Computed values

compound & symmetry & theory & remark & result \\
\hline
TaHS2 & P3m1, #156 & r2SCAN+rVV10 & - & unit-cell volume (Z = 1) 60.24 Å³ \\
BeLa2As2Te & P-6m2, #187 & PW91 & - & conventional cell volume 203.7 Å³; number of formula units Z 1 \\
Ag3In & I4/mmm, #139 & r2SCAN+rVV10 & - & conventional cell volume 143.8 Å³; number of formula units Z 2 \\
Pt2Te3 & R-3c & r2SCAN+rVV10 & - & volume of the conventional unit cell (hexagonal axes, 30 atoms) 741.9 Å³ \\
diamond (C) & - & Tersoff (force field) & - & volume of the unit cell (8 atoms) 45.33 Å³ \\
Cs4Mg2SnSi & Amm2, #38 & PET-OMat-S (machine-learned potential) & - & unit cell volume 733.6 Å³; number of atoms in the cell 16; volume per atom 45.85 Å³ \\
HgZn3S2Se2 & Cm, #8 & MACE-MPA-0 (machine-learned potential) & - & cell volume V 752.2 Å³; number of formula units Z 4 \\
Cs2SbBr6 & Fm-3m, #225 & r2SCAN+rVV10 & - & unit-cell volume (36 atoms) 1252 Å³ \\
Li3PO4 & Pnma & r2SCAN+D3(BJ)-ATM & - & volume of the conventional unit cell 307.7 Å³; number of atoms in the cell 32 \\
Na2BrI & Imma & HSEsol & - & conventional cell volume 934.6 Å³; number of formula units Z 8 \\
NiGe2O5 & P-1 & r2SCAN+U & - & unit cell volume 669.4 Å³; number of formula units Z 8; volume per atom 10.46 Å³ \\
FePd6 & C2/m, #12 & r²SCAN & - & conventional cell volume 204.8 Å³; number of formula units Z 2 \\
Li3Ga7 & R-3m & r²SCAN & - & volume of the unit cell (hexagonal axes) 1053 Å³; number of formula units Z 6 \\
TaP2 & P6/mmm, #191 & PET-MAD-S 1.6 (machine-learned potential) & doubtful: it relaxed to a cell whose proportions differ from the given one's by over 8% & unit cell volume 44.41 Å³; number of formula units Z 1; volume per atom 14.80 Å³ \\
SnO2 & Pnma, #62 & GGA-PBEsol & - & unit cell volume (24 atoms) 329.8 Å³ \\
Sn2Si3Ge5 & Imm2, #44 & LDA & - & unit cell volume 459.2 Å³; number of atoms in the cell 20; volume per atom 22.96 Å³ \\
A15 Mo3Ga & - & GGA-PBEsol & - & unit-cell volume (8 atoms) 118.5 Å³; volume per atom 14.81 Å³ \\
HfV3Si4Ge4 & C222, #21 & SevenNet-0 (machine-learned potential) & - & volume of the unit cell 350.8 Å³; number of atoms in the cell 24 \\
Li4La4SiGe5 & Cm, #8 & PET-MAD-S 1.6 (machine-learned potential) & - & cell volume (28 atoms) 606.7 Å³ \\
Sc4Ni6SiGe & P-3m1 & MACE-MPA-0 (machine-learned potential) & - & volume of the conventional unit cell 169.2 Å³; number of formula units Z 1; volume per atom 14.10 Å³ \\
HfZrO4 & I41/a, #88 & SevenNet-0 (machine-learned potential) & - & unit cell volume (24 atoms) 276.6 Å³ \\
TaRu7 & Fm-3m & PET-MAD-S 1.6 (machine-learned potential) & - & conventional cell volume (Z = 4) 448.9 Å³; volume per atom 14.03 Å³ \\
Ag3Sb & P4/mmm, #123 & r²SCAN & - & unit cell volume 242.3 Å³; number of formula units Z 3 \\
Ge11CN16 & Pm & r2SCANh & - & unit cell volume (28 atoms) 325.4 Å³; volume per atom 11.62 Å³ \\
BaLaFeSnO6 & Pc & PET-OMat-S (machine-learned potential) & not the ground state & unit-cell volume (20 atoms) 273.4 Å³ \\
SmMo2Fe10 & Immm, #71 & r²SCAN & - & unit cell volume (26 atoms) 358.5 Å³ \\
LaP3 & C2/m, #12 & r²SCAN & - & unit-cell volume (Z = 4) 327.7 Å³; volume per atom 20.48 Å³ \\
Ta3Nb2O11F2 & Amm2, #38 & r2SCAN+D4 & - & cell volume V 474.1 Å³; number of atoms in the cell 36 \\
Ru2Rh & P-6m2 & GGA-PBEsol & - & unit cell volume 80.28 Å³; number of atoms in the cell 6; volume per atom 13.38 Å³ \\
GaAlN2 & Pna21, #33 & r²SCAN & - & volume of the unit cell 174.2 Å³; number of atoms in the cell 16 \\
KCr5Se8 & C2/m, #12 & r²SCAN & - & cell volume (Z = 2) 611.5 Å³ \\
GaAl2Sb3 & I-4m2 & GGA-PBE & - & cell volume (12 atoms) 360.2 Å³ \\